Simulation summary

Formula  Space group  Theory  Remark  Total magnetic moment per formula unit [μB]
Sn2Ni2BaO7  No. 139  DFT (r2SCAN)  not the ground state  4.00
MoKCs2Br4F2  No. 139  DFT (r2SCAN)  another spin order may be lower  3.0
Pb2TeO5  C2/c  DFT (PBE)  -  0.00
TlF  No. 225  rev-vdW-DF2  -  0.00
KV4Ni3O12  R-3  PBE+U  another spin order may be lower  3.0
PbFe7(SO4)8(OH)7·H2O  P1  r2SCAN+U+rVV10  -  0.00
AlScB4  No. 65  r2SCAN+rVV10  -  0.00
NbCu2AgSe4  No. 111  r2SCAN+rVV10  -  0.00
Ni8La15O32  No. 8  DFT (r2SCAN)  the magnetic order is undecided  9.00
GdErV2O8  I-4m2  DFT (PBE)  another spin order may be lower  10.00
Tl3TeO3F  No. 146  r2SCAN+rVV10  -  0.00
Be10Ge3Te16  No. 218  r2SCAN+rVV10  -  0.00
Pt2NiTi3  No. 65  DFT (r2SCAN)  -  0.00
HfTe5  No. 63  r2SCAN+D4  -  0.00
Ga8TlPd16Zr7  No. 225  DFT (r2SCAN)  -  0.00
MnO(H2AsO4)(OH)  P21  r2SCAN+rVV10  the magnetic order is undecided  3.00
Pd3Ca2O8  No. 12  r2SCAN+U  -  0.00
GaInMgS4  No. 91  r2SCAN+rVV10  -  0.00
Nb6O  No. 12  DFT (r2SCAN)  -  0.00
Ni3V5Hf2  No. 123  DFT (r2SCAN)  -  0.00
NiK3CsO4  No. 8  optPBE-vdW  another spin order may be lower  2.00
W5Ta7  No. 65  DFT (r2SCAN)  -  0.00
tetragonal Heusler Rh2FeSb  -  WC  -  3.29
ReFeF7  No. 15  r2SCAN+U+rVV10  -  0.00
Pu3LiNa4O12  No. 229  DFT (r2SCAN)  -  3.0
zinc-blende LiCl  -  r2SCAN+rVV10  -  0.00
Ba2Pb3O8  C2/m  DFT (r2SCAN)  -  0.00
FeLiK2H6  No. 123  AM05  another spin order may be lower  1.93
Dion–Jacobson layered perovskite Ta2LaCsO7  -  DFT (r2SCAN)  -  0.00
A-type Sm2O3  -  DFT (r2SCAN)  4f moments left out  0.00
AlP  No. 61  DFT (r2SCAN)  -  0.00
Cu5PbO6  No. 74  DFT (r2SCAN)  -  0.00